Simulation summary

Sr2Au3Ge5 (Ibam, no. 72) by r²SCAN → volume of the conventional unit cell (Z = 4) 864.8 Å³
BaCd2Sb2 (P-3m1, no. 164) by r²SCAN → volume of the conventional unit cell 163.8 Å³, number of formula units Z 1
Zr2Mn5Sn3 (Cm) by r²SCAN → volume of the conventional unit cell (20 atoms) 387.0 Å³, volume per atom 19.35 Å³
TaVGe (I4/mmm, no. 139) by MACE-MPA-0 (machine-learned potential) → volume of the conventional unit cell (Z = 4) 183.2 Å³, volume per atom 15.27 Å³
delafossite YCuO2 (R-3m, no. 166) by GGA-PBEsol → volume of the conventional unit cell (hexagonal axes, 12 atoms) 180.6 Å³
Ta3N5 (Cmcm) by GGA-PBEsol → volume of the conventional unit cell (32 atoms) 406.7 Å³
YCuSn (P63mc) by PET-OMAD-S (machine-learned potential) → volume of the conventional unit cell 124.7 Å³, number of atoms in the cell 6, volume per atom 20.78 Å³
bismuth diselenide (BiSe2) (C2/m, no. 12) by PBE+D3(BJ) → volume of the conventional unit cell 640.8 Å³, number of formula units Z 8, volume per atom 26.70 Å³
InAgAs2 (P2/m, no. 10) by r²SCAN+SOC → volume of the conventional unit cell 90.87 Å³, number of atoms in the cell 4
cubic double perovskite barium magnesium tungstate by GGA-PBEsol → volume of the conventional unit cell (Z = 4) 529.1 Å³, volume per atom 13.23 Å³
Li2Pd2In (R-3m, no. 166) by r²SCAN+rVV10 → volume of the conventional unit cell (hexagonal axes, Z = 3) 231.4 Å³
Li3Zn (Fm-3m, no. 225) by GGA-PBE → volume of the conventional unit cell (Z = 4) 263.0 Å³